Crystal, Symmetry, Functional, Result
RbCuO, Cmcm, r2SCAN+rVV10, dn_avg/dP 28.03 10⁻³ per GPa; highest photoelastic stress coefficient 60.5 per TPa; maximum acousto-optic figure of merit M_2 for longitudinal waves 202.36 10⁻¹⁵ s³/kg; highest value of the Brillouin figure n⁷p²/(ρv) 1073.2 10⁻⁹ m² s/kg
KNbN2, #122, DFT (r2SCAN), dn_avg/dP 0.72 10⁻³ per GPa; highest photoelastic stress coefficient 43.27 per TPa; maximum acousto-optic figure of merit M_2 for longitudinal waves 15.2 10⁻¹⁵ s³/kg
NaTaXe2Cl6, #225, r2SCAN+rVV10, dn_avg/dP 58.52 10⁻³ per GPa; maximum acousto-optic figure of merit M_2 for longitudinal waves 81.41 10⁻¹⁵ s³/kg; highest value of the Brillouin figure n⁷p²/(ρv) 571.4 10⁻⁹ m² s/kg
delafossite CuRhO2, R-3m, DFT (r2SCAN), dn_avg/dP -0.37 10⁻³ per GPa; highest photoelastic stress coefficient 22.85 per TPa; maximum acousto-optic figure of merit M_2 for longitudinal waves 9.36 10⁻¹⁵ s³/kg; highest value of the Brillouin figure n⁷p²/(ρv) 347.9 10⁻⁹ m² s/kg
CsSn2Cl5, #46, r2SCAN+rVV10, dn_avg/dP 98.45 10⁻³ per GPa; highest photoelastic stress coefficient 63.3 per TPa; maximum acousto-optic figure of merit M_2 for longitudinal waves 329.6 10⁻¹⁵ s³/kg; highest value of the Brillouin figure n⁷p²/(ρv) 1685 10⁻⁹ m² s/kg
RbAg3S2, #164, DFT (r2SCAN), dn_avg/dP 111.78 10⁻³ per GPa; highest photoelastic stress coefficient 95.97 per TPa; highest value of the Brillouin figure n⁷p²/(ρv) 1264.4 10⁻⁹ m² s/kg
Mg3Si2Te6, P-31c, r2SCAN+rVV10, dn_avg/dP 31.62 10⁻³ per GPa; highest photoelastic stress coefficient 22.03 per TPa; maximum acousto-optic figure of merit M_2 for longitudinal waves 105.11 10⁻¹⁵ s³/kg; highest value of the Brillouin figure n⁷p²/(ρv) 1282 10⁻⁹ m² s/kg
TeO2, #19, r2SCAN+rVV10, dn_avg/dP 20.86 10⁻³ per GPa; maximum acousto-optic figure of merit M_2 for longitudinal waves 56.5 10⁻¹⁵ s³/kg; highest value of the Brillouin figure n⁷p²/(ρv) 1063.7 10⁻⁹ m² s/kg
C2NS2Cl3, P-1, r2SCAN+D4, dn_avg/dP 103.13 10⁻³ per GPa; maximum acousto-optic figure of merit M_2 for longitudinal waves 280.91 10⁻¹⁵ s³/kg; highest value of the Brillouin figure n⁷p²/(ρv) 3521.8 10⁻⁹ m² s/kg
Ca2MgN2, #60, DFT (r2SCAN), dn_avg/dP -5.29 10⁻³ per GPa; highest photoelastic stress coefficient 4.96 per TPa; maximum acousto-optic figure of merit M_2 for longitudinal waves 1.98 10⁻¹⁵ s³/kg; highest value of the Brillouin figure n⁷p²/(ρv) 228.8 10⁻⁹ m² s/kg
NH4In2I3, P3m1, r2SCAN+rVV10, dn_avg/dP 86.21 10⁻³ per GPa; highest photoelastic stress coefficient 137.3 per TPa; maximum acousto-optic figure of merit M_2 for longitudinal waves 647.86 10⁻¹⁵ s³/kg; highest value of the Brillouin figure n⁷p²/(ρv) 2359.9 10⁻⁹ m² s/kg
NaTaKr2F6, #225, r2SCAN+rVV10, dn_avg/dP 19.21 10⁻³ per GPa; maximum acousto-optic figure of merit M_2 for longitudinal waves 13.94 10⁻¹⁵ s³/kg; highest value of the Brillouin figure n⁷p²/(ρv) 99.2 10⁻⁹ m² s/kg
Tl2GeCl4, #41, r2SCAN+rVV10, dn_avg/dP 68.90 10⁻³ per GPa; highest photoelastic stress coefficient 79.43 per TPa; maximum acousto-optic figure of merit M_2 for longitudinal waves 173.8 10⁻¹⁵ s³/kg; highest value of the Brillouin figure n⁷p²/(ρv) 2007.2 10⁻⁹ m² s/kg
Cs2ZrI6, #225, r2SCAN+rVV10, dn_avg/dP 94.39 10⁻³ per GPa; highest photoelastic stress coefficient 56.76 per TPa; maximum acousto-optic figure of merit M_2 for longitudinal waves 268.64 10⁻¹⁵ s³/kg; highest value of the Brillouin figure n⁷p²/(ρv) 1075 10⁻⁹ m² s/kg
MoO3, #176, r2SCAN+rVV10, dn_avg/dP 21.01 10⁻³ per GPa; highest photoelastic stress coefficient 6.91 per TPa; maximum acousto-optic figure of merit M_2 for longitudinal waves 16.2 10⁻¹⁵ s³/kg; highest value of the Brillouin figure n⁷p²/(ρv) 262 10⁻⁹ m² s/kg
KNa7Be4I16, #6, r2SCAN+rVV10, dn_avg/dP 43.96 10⁻³ per GPa; highest photoelastic stress coefficient 20 per TPa; maximum acousto-optic figure of merit M_2 for longitudinal waves 68.49 10⁻¹⁵ s³/kg; highest value of the Brillouin figure n⁷p²/(ρv) 337.1 10⁻⁹ m² s/kg
RbNaO, #129, r2SCAN+rVV10, dn_avg/dP -0.14 10⁻³ per GPa; highest photoelastic stress coefficient 7.8 per TPa; maximum acousto-optic figure of merit M_2 for longitudinal waves 0.67 10⁻¹⁵ s³/kg; highest value of the Brillouin figure n⁷p²/(ρv) 22.7 10⁻⁹ m² s/kg
Cs3VO4, #44, r2SCAN+rVV10, dn_avg/dP 20.47 10⁻³ per GPa; maximum acousto-optic figure of merit M_2 for longitudinal waves 19.05 10⁻¹⁵ s³/kg; highest value of the Brillouin figure n⁷p²/(ρv) 243.1 10⁻⁹ m² s/kg
CsNa2BP2, #139, r2SCAN+rVV10, dn_avg/dP 18.93 10⁻³ per GPa; highest photoelastic stress coefficient 65.24 per TPa; maximum acousto-optic figure of merit M_2 for longitudinal waves 42.69 10⁻¹⁵ s³/kg; highest value of the Brillouin figure n⁷p²/(ρv) 1270 10⁻⁹ m² s/kg
TiSi2O6, #15, r2SCAN+rVV10, dn_avg/dP 20.86 10⁻³ per GPa; highest photoelastic stress coefficient 19.5 per TPa; highest value of the Brillouin figure n⁷p²/(ρv) 324.7 10⁻⁹ m² s/kg
LiNO3, #167, r2SCAN+rVV10, dn_avg/dP 8.71 10⁻³ per GPa; highest photoelastic stress coefficient 5 per TPa; maximum acousto-optic figure of merit M_2 for longitudinal waves 3.07 10⁻¹⁵ s³/kg; highest value of the Brillouin figure n⁷p²/(ρv) 173.2 10⁻⁹ m² s/kg
CsAuF3, I4/mmm, r2SCAN+rVV10, dn_avg/dP 231.35 10⁻³ per GPa; highest photoelastic stress coefficient 523.8 per TPa; maximum acousto-optic figure of merit M_2 for longitudinal waves 11115.7 10⁻¹⁵ s³/kg; highest value of the Brillouin figure n⁷p²/(ρv) 94788.3 10⁻⁹ m² s/kg
CsVF6, #148, DFT (r2SCAN), dn_avg/dP 39.92 10⁻³ per GPa; maximum acousto-optic figure of merit M_2 for longitudinal waves 36.45 10⁻¹⁵ s³/kg; highest value of the Brillouin figure n⁷p²/(ρv) 283.9 10⁻⁹ m² s/kg
Cs2Se3S2, #36, r2SCAN+rVV10, dn_avg/dP 55.81 10⁻³ per GPa; highest photoelastic stress coefficient 146.98 per TPa; maximum acousto-optic figure of merit M_2 for longitudinal waves 396.62 10⁻¹⁵ s³/kg; highest value of the Brillouin figure n⁷p²/(ρv) 4770 10⁻⁹ m² s/kg
Ba2P2Se6, P21/c, r2SCAN+rVV10, dn_avg/dP 56.84 10⁻³ per GPa; highest photoelastic stress coefficient 39.63 per TPa; maximum acousto-optic figure of merit M_2 for longitudinal waves 152.6 10⁻¹⁵ s³/kg; highest value of the Brillouin figure n⁷p²/(ρv) 2418.5 10⁻⁹ m² s/kg
Ba2H3I, #164, DFT (r2SCAN), dn_avg/dP 21.04 10⁻³ per GPa; highest photoelastic stress coefficient 17.89 per TPa; maximum acousto-optic figure of merit M_2 for longitudinal waves 19.9 10⁻¹⁵ s³/kg
Pb2HgO3, #15, r2SCAN+rVV10, dn_avg/dP 63.94 10⁻³ per GPa; highest photoelastic stress coefficient 62.85 per TPa; maximum acousto-optic figure of merit M_2 for longitudinal waves 250.81 10⁻¹⁵ s³/kg; highest value of the Brillouin figure n⁷p²/(ρv) 1556 10⁻⁹ m² s/kg
HgAl2S4, #82, r2SCAN+rVV10, dn_avg/dP 12.20 10⁻³ per GPa; highest photoelastic stress coefficient 26.62 per TPa; maximum acousto-optic figure of merit M_2 for longitudinal waves 12.9 10⁻¹⁵ s³/kg
Ir2S3, #60, DFT (r2SCAN), dn_avg/dP -6.44 10⁻³ per GPa; highest photoelastic stress coefficient 29.44 per TPa; maximum acousto-optic figure of merit M_2 for longitudinal waves 55.77 10⁻¹⁵ s³/kg; highest value of the Brillouin figure n⁷p²/(ρv) 756.8 10⁻⁹ m² s/kg